DFT results

Formula & Symmetry & Functional & Result \\
\hline
GeSnO4 & P-421m & DFT (PBEsol) & cell volume V 129.4 Å³; number of formula units Z 2 \\
Li4RhIn & P21/m & DFT (r2SCAN) & volume of the unit cell 185.3 Å³; number of atoms in the cell 12; volume per atom 15.44 Å³ \\
Ca2As & I4/mmm & r2SCAN+D4 & volume of the conventional unit cell (Z = 4) 324.3 Å³ \\
Mg3VO4 & P2/c & r2SCAN+U & conventional cell volume (16 atoms) 152.0 Å³ \\
orthorhombic silicon diselenide & - & PBE0 & volume of the unit cell 428.6 Å³; number of formula units Z 4 \\
BaLaO & P4/nmm & r2SCAN+rVV10 & volume of the unit cell (Z = 2) 230.5 Å³ \\
Ga4P2AsSb & P3m1 & CAM-B3LYP & unit cell volume (8 atoms) 183.5 Å³ \\
antifluorite K2PtCl6 & Fm-3m & DFT (PBEsol) & unit cell volume (36 atoms) 916.0 Å³ \\
ordered Al2Se0.5S2.5 & Cm & r2SCAN+D3(BJ) & unit cell volume (20 atoms) 400.8 Å³ \\
Hf2Ni2Sn & Cmmm & PET-OMat-S (machine-learned potential) & cell volume V (Z = 2) 174.5 Å³ \\
Pb4SSeTe2 & P2/m & optB88-vdW & cell volume V 262.3 Å³; number of formula units Z 1 \\
Ca5Al2Bi6 & Pbam & r2SCAN+rVV10 & cell volume V 793.3 Å³; number of formula units Z 2 \\